Task: estimate the r2SCAN+rVV10 with HSE06 band edges result for P4/mmm NbIr(100) on C2/c Y2SiO5(11-1) (remark: this method failed a lab check: a barrier's change between two metals on one substrate).
Answer: n-SBH 1.47 eV and p-SBH 5.09 eV

Task: estimate the r2SCAN with hybrid band edges result for the a-Hf0.5Sc0.5O1.27N0.32/GaN heterojunction (remark: a learned potential made the glass; this method failed a lab check: barrier for electrons).
Answer: conduction band discontinuity (Hf0.5Sc0.5O1.27N0.32 relative to GaN) 1.14 eV

Task: estimate the r2SCAN+rVV10 with HSE06 band edges result for orthorhombic La3TaO7(001) with an orthorhombic YSi(010) overlayer (remark: this method failed a lab check: a barrier's change between two metals on one substrate).
Answer: n-SBH 0.938 eV and p-SBH 3.99 eV

Task: estimate the r2SCAN+rVV10 with HSE06 band edges result for Pm-3m ScAl3(100) on I4/mmm Ba2ZnN2(001) (remark: this method failed a lab check: a barrier's change between two metals on one substrate).
Answer: n-SBH 0.12 eV and p-SBH 1.07 eV

Q: What does r2SCAN+rVV10 with HSE06 band edges give for Im-3m Na(100) on Fm-3m RbH(100) (remark: this method failed a lab check: a barrier's change between two metals on one substrate)?
A: The n-SBH is 0.972 eV and the p-SBH is 2.93 eV.

Q: What does r2SCAN+rVV10 with HSE06 band edges give for Fm-3m TiN(100) on Fm-3m HoN(100) (remark: this method failed a lab check: a barrier's change between two metals on one substrate; 4f levels left out)?
A: The n-SBH is -0.221 eV and the p-SBH is 1.05 eV.

Task: estimate the r2SCAN with hybrid band edges result for amorphous La0.9Ti0.1O1.55 on monolayer WSe2 (remark: a learned potential made the glass; this method failed its lab check).
Answer: conduction band discontinuity (La0.9Ti0.1O1.55 relative to WSe2) 3.051 eV and valence band discontinuity (barrier for holes) 0.302 eV

Q: What does HSE06 give for Ge in place of Si at the interface of PtSi(110) on Si(111) (1.3×10¹⁴ per cm²) (remark: an idealized interface; the same calculation in r2SCAN failed its lab check)?
A: The electron SBH is 0.55 eV and the φ_B,p is 0.60 eV.

Q: What does r2SCAN with HSE06 band edges give for Si(110) with a GdSi overlayer, with segregated H (remark: this method failed its lab check; 4f levels left out)?
A: The n-SBH is 0.48 eV and the p-SBH is 0.64 eV.

Q: What does HSE06 give for Si→Bi substitution at the Ti5Si3(10-11)/Si(001) junction interface (1.69×10¹⁴ cm⁻²) (remark: another sort of site lies lower; a lone dopant may differ; an idealized interface; the same calculation in r2SCAN failed its lab check)?
A: The electron SBH is 0.26 eV and the φ_B,p is 0.89 eV.

Q: What does r2SCAN with HSE06 band edges give for Ge(110) with an Al overlayer?
A: The n-SBH is 0.655 eV and the p-SBH is -0.00190 eV.
When Al on Ge is measured, the Schottky barrier for electrons is 0.48 eV (300 K, n-type, vacuum-cleaved surface, capacitance-voltage) and the Schottky barrier for holes is 0.18 eV.

Task: estimate the r2SCAN+rVV10 with HSE06 band edges result for 1L MoSSe (S side down) contacted by Td-WTe2 (remark: this method failed a lab check: a barrier's change between two contacts, against spectra).
Answer: n-SBH 0.251 eV and p-SBH 1.696 eV

Task: estimate the r2SCAN with HSE06 band edges result for ZrSi2 on AlSb(001) (remark: this method failed a lab check: a barrier's change between two contacts on one III–V crystal; this method failed a lab check: a barrier's change between two nitrides or other such compounds on Si or Ge).
Answer: n-SBH 0.674 eV and p-SBH 0.897 eV

Task: estimate the r2SCAN with HSE06 band edges result for Sn on AlAs(001) (remark: this method failed a lab check: a barrier's change between two contacts on one III–V crystal; this method failed a lab check: a barrier's change between two nitrides or other such compounds on Si or Ge).
Answer: n-SBH 0.696 eV and p-SBH 1.30 eV

Task: estimate the r2SCAN with HSE06 band edges result for GaAs(001) with a Ni2Ga3 overlayer (remark: this method failed its lab check).
Answer: n-SBH 0.65 eV and p-SBH 0.57 eV

Task: estimate the r2SCAN+rVV10 with HSE06 band edges result for Fm-3m Cu(100) on Pca21 CoAsS(010), fit 3 (remark: this method failed a lab check: a barrier's change between two metals on one substrate).
Answer: n-SBH 0.755 eV and p-SBH 1.03 eV

Q: What does r2SCAN with HSE06 band edges give for CdZnTe2(001) with a Eu overlayer (remark: this method failed a lab check: a barrier's change between two contacts on one III–V crystal; this method failed a lab check: a barrier's change between two nitrides or other such compounds on Si or Ge)?
A: The n-SBH is -0.37 eV and the p-SBH is 1.85 eV.

Task: estimate the r2SCAN+rVV10 with HSE06 band edges result for 1L MoTe2 contacted by Td-MoTe2 (remark: this method failed a lab check: a barrier's change between two contacts, against spectra).
Answer: n-SBH 1.075 eV and p-SBH 0.30 eV

Task: estimate the r2SCAN+rVV10 with HSE06 band edges result for pyrochlore Gd2Sn2O7(110) with a monoclinic TaSb2(001) overlayer (remark: this method failed a lab check: a barrier's change between two metals on one substrate; 4f levels left out).
Answer: n-SBH 1.96 eV and p-SBH 2.60 eV

Q: What does r2SCAN+rVV10 with HSE06 band edges give for orthorhombic SiSe2(010) with a rhombohedral PdCoO2(01-12) overlayer (remark: this method failed a lab check: a barrier's change between two metals on one substrate)?
A: The n-SBH is 0.65 eV and the p-SBH is 2.00 eV.

Task: estimate the r2SCAN+rVV10 with HSE06 band edges result for orthorhombic KNbO3(010) with a C15 NdPt2(110) overlayer (remark: this method failed a lab check: a barrier's change between two metals on one substrate; 4f levels left out).
Answer: n-SBH -0.08 eV and p-SBH 3.37 eV

Q: What does r2SCAN+rVV10 with HSE06 band edges give for orthorhombic SrCaGe(100) with a cubic LaPd3(111) overlayer (remark: this method failed a lab check: a barrier's change between two metals on one substrate)?
A: The n-SBH is 0.55 eV and the p-SBH is 0.31 eV.

Task: estimate the r2SCAN+rVV10 with HSE06 band edges result for rhombohedral CuFeO2(01-12) with a bcc Mo(100) overlayer (remark: this method failed a lab check: a barrier's change between two metals on one substrate).
Answer: n-SBH 0.714 eV and p-SBH 1.00 eV

Task: estimate the r2SCAN+rVV10 with HSE06 band edges result for monoclinic Al2O3(100) with a Heusler Co2MnGe(100) overlayer (remark: this method failed a lab check: a barrier's change between two metals on one substrate).
Answer: n-SBH 1.86 eV and p-SBH 4.78 eV

Task: estimate the r2SCAN with HSE06 band edges result for Si(001) with a ScSi overlayer, with segregated Er (remark: this method failed its lab check; 4f levels left out).
Answer: n-SBH 0.27 eV and p-SBH 0.85 eV

Task: estimate the r2SCAN with HSE06 band edges result for F-terminated diamond(111) with a Ti2Ga overlayer (remark: this method failed its lab check).
Answer: n-SBH 0.25 eV and p-SBH 5.04 eV

Q: What does r2SCAN with HSE06 band edges give for ZnO(0001) with a Ta2B overlayer (remark: this method failed its lab check)?
A: The n-SBH is -0.80 eV and the p-SBH is 3.30 eV.

Task: estimate the r2SCAN+rVV10 with HSE06 band edges result for rhombohedral IrF3(01-12) with a B2 HoMg(110) overlayer (remark: this method failed a lab check: a barrier's change between two metals on one substrate; 4f levels left out).
Answer: n-SBH 2.36 eV and p-SBH 0.869 eV

Q: What does r2SCAN with HSE06 band edges give for Y3Si5 on BAs(001) (remark: this method failed a lab check: a barrier's change between two contacts on one III–V crystal; this method failed a lab check: a barrier's change between two nitrides or other such compounds on Si or Ge)?
A: The n-SBH is 1.30 eV and the p-SBH is 0.46 eV.

Q: What does r2SCAN with HSE06 band edges give for Sc2Sb on ZnO(0001) (remark: this method failed its lab check)?
A: The n-SBH is -0.83 eV and the p-SBH is 3.33 eV.

Q: What does r2SCAN with HSE06 band edges give for AlSb(001) with a Pb overlayer (remark: this method failed a lab check: a barrier's change between two contacts on one III–V crystal; this method failed a lab check: a barrier's change between two nitrides or other such compounds on Si or Ge)?
A: The n-SBH is 1.19 eV and the p-SBH is 0.38 eV.

Q: What does r2SCAN+rVV10 with HSE06 band edges give for trigonal SiO2(10-10) with a WC-type MoP(0001) overlayer (remark: this method failed a lab check: a barrier's change between two metals on one substrate)?
A: The n-SBH is 3.32 eV and the p-SBH is 4.55 eV.